DFT results

compound  space group  system  theory  remark  result
Na3CrV2S6  C2/m  -  HSE06 hybrid DFT  -  calculated VBM–CBM gap 1.74 eV
Ca6Sb2ON  Fm-3m  -  r2SCAN meta-GGA  metallic, and in good metals electrons carry most of the heat  bulk/shear modulus ratio 1.33; longitudinal speed of sound 5.72 km/s; shear-wave speed cs 3.50 km/s; mean acoustic wave velocity 3.87 km/s; Debye temperature 409 K; amorphous limit of the lattice thermal conductivity 0.89 W/(m K)
Fm-3m Ag(100) on P42/mnm FeF2(001)  -  -  r2SCAN+rVV10  this method failed a lab check: work of separation  work of separation per unit area 0.87 J m⁻²
MgCdZnSe3  P3m1  -  HSE06 hybrid DFT  -  frequency of the lowest Γ-point optical mode (negative values denote imaginary frequencies) 41.28 cm-1
Cs2BaSrF6  P2_1/c  -  r2SCAN meta-GGA  -  energy separation ΔE to the next valence band 0.00 eV
BaMgSi  Pnma  (100) face, Ba termination above Mg, from the bulk band edges  HSE06 hybrid DFT  The ionisation energy lies outside the usual range, so it may be wrong  conduction band minimum below the vacuum level 1.39 eV
Cd2Zn3Ga3  R32  -  DFT-LDA  -  cell volume per atom 16.8 Å^3/atom
Ba3LaCd4  P4/mmm  -  r2SCAN meta-GGA  -  ρλ product along the least favorable axis 47.3 ×10⁻¹⁶ Ω m²; spin polarization of the current -13 %
AgGaS2  Fd-3m  (210) face  r2SCAN meta-GGA  -  specific surface energy 0.23 J m⁻²
beta-Zn3As2O6  -  -  r2SCAN meta-GGA  -  elastic tensor component C46 2.8 GPa
La3Mg2Au3Sn  Amm2  (010) face, Au termination above La and, on the other side, Mg termination above LaAuSn  r2SCAN meta-GGA  -  surface energy γ̄ (mean of top and bottom surfaces) 1.01 J m⁻²; mean direction-averaged surface stress (tensile positive) 0.9 N/m
KNaBaCu4O8  Pmmn  -  r2SCAN+U  -  mass per unit volume 4.16 g/cm3; decomposition energy (negative if stable) 32 meV/atom